Simulation summary

With GFN1-xTB (tight binding), we obtain for orthorhombic MoTi3C2N2 (Cmmm, no. 65) a G_VRH of 111.4 GPa, a VRH Young's modulus of 287.2 GPa, a Poisson's ratio (Voigt–Reuss–Hill average) of 0.289, a longitudinal sound speed in the polycrystalline material of 7.697 km/s, a transverse acoustic velocity vT in polycrystalline form of 4.191 km/s and a Debye temperature from elastic constants of 656.2 K.
With LDA, we obtain for tetragonal SnCaTe2 (P4/mmm, no. 123) a G_VRH of 26.47 GPa, a VRH Young's modulus of 67.14 GPa, a C11 of 85.16 GPa, a C12 of 47.96 GPa and a C13 of 10.45 GPa.
Calculations on monoclinic Pb4CdSe3Te2 (Cm, no. 8) with PBEsol yield a G_VRH of 22.70 GPa, a VRH Young's modulus of 59.42 GPa, a Poisson's ratio (Voigt–Reuss–Hill average) of 0.308, a longitudinal sound speed in the polycrystalline material of 3.162 km/s and a transverse acoustic velocity vT in polycrystalline form of 1.664 km/s.
Calculations on orthorhombic In2Tl3P3S3 (Pmm2, no. 25) with PET-OMat-S (machine-learned potential) yield a G_VRH of 13.67 GPa, a VRH Young's modulus of 35.37 GPa, a maximum zone-centre vibrational frequency of the computational cell of 316.3 cm-1, a ΔE_mix vs. Pmm2 In5P3S3 and Pmm2 Tl5P3S3 of 9.423 meV atom⁻¹, a Poisson's ratio (Voigt–Reuss–Hill average) of 0.294 and a longitudinal sound speed in the polycrystalline material of 2.956 km/s.
With MACE-MPA-0 (machine-learned potential), we obtain for monoclinic Nb2GaInMg4N8 (Pm, no. 6) a G_VRH of 51.16 GPa, a VRH Young's modulus of 134.4 GPa, a Poisson's ratio (Voigt–Reuss–Hill average) of 0.313, a longitudinal sound speed in the polycrystalline material of 6.545 km/s, a transverse acoustic velocity vT in polycrystalline form of 3.413 km/s and a Debye temperature from elastic constants of 475.2 K.
With MACE-MPA-0 (machine-learned potential), we obtain for trigonal Al3Sc9N2 (P-3m1, no. 164) a G_VRH of 58.97 GPa, a VRH Young's modulus of 142.0 GPa, a C11 of 170.4 GPa, a C12 of 40.56 GPa, a C13 of 29.52 GPa and a C33 of 179.0 GPa.
With r2SCAN, we obtain for NiAs-type MgS (P6_3/mmc, no. 194) a G_VRH of 49.41 GPa, a VRH Young's modulus of 123.1 GPa, a total energy with respect to the P63mc structure of 1.69 meV atom⁻¹, a Poisson's ratio (Voigt–Reuss–Hill average) of 0.245 and a longitudinal sound speed in the polycrystalline material of 7.418 km/s.
Calculations on orthorhombic InZn5Sc2 (Amm2, no. 38) with MACE-MPA-0 (machine-learned potential) yield a G_VRH of 22.37 GPa, a VRH Young's modulus of 60.16 GPa, a Poisson's ratio (Voigt–Reuss–Hill average) of 0.344, a longitudinal sound speed in the polycrystalline material of 3.882 km/s, a transverse acoustic velocity vT in polycrystalline form of 1.890 km/s and a Debye temperature from elastic constants of 243.0 K.
Calculations on tetragonal SnAg2CaS4 (I-42m, no. 121) with MACE-MPA-0+D3(BJ) (machine-learned potential) (remark: doubtful: it relaxed to a cell whose proportions differ from the given one's by over 8%) yield a G_VRH of 7.53 GPa, a VRH Young's modulus of 21.30 GPa, a C11 of 74.17 GPa, a C12 of 60.75 GPa, a C13 of 45.14 GPa and a C33 of 35.57 GPa.
With PET-OMat-S (machine-learned potential), we obtain for SrCa5Zn4 (P4/mmm) a G_VRH of 16.52 GPa, a VRH Young's modulus of 40.34 GPa, a C11 of 47.90 GPa, a C12 of 11.63 GPa, a C13 of 14.76 GPa and a C33 of 39.25 GPa.
Calculations on cubic Al2RuZr (F-43m, no. 216) with PET-MAD-S 1.6 (machine-learned potential) yield a G_VRH of 35.14 GPa, a VRH Young's modulus of 97.83 GPa, a C11 of 165.5 GPa, a C12 of 143.8 GPa, a C44 of 73.00 GPa and a Poisson's ratio (Voigt–Reuss–Hill average) of 0.392.
With PBEsol, we obtain for CdS (Cmc21) a G_VRH of 17.12 GPa, a VRH Young's modulus of 46.96 GPa, a Poisson's ratio (Voigt–Reuss–Hill average) of 0.372, a longitudinal sound speed in the polycrystalline material of 4.169 km/s, a transverse acoustic velocity vT in polycrystalline form of 1.884 km/s and a Debye temperature from elastic constants of 216.7 K. Experimentally, CdS (P63mc) has a Young's modulus of 45 GPa and a transverse speed of sound of 1.8 km/s (300 K). Experimentally, CdS (hexagonal, P63mc) has a shear modulus of 15 GPa (polycrystal, 293 K) and a Poisson's ratio of 0.38 (polycrystal, 293 K). Experimentally, CdS (hexagonal, point group 6mm, P63mc) has a longitudinal speed of sound of 4500 m/s (single crystal, extensional mode). Experimentally, CdS (wurtzite, P63mc) has a Debye temperature of 219 K (0 K).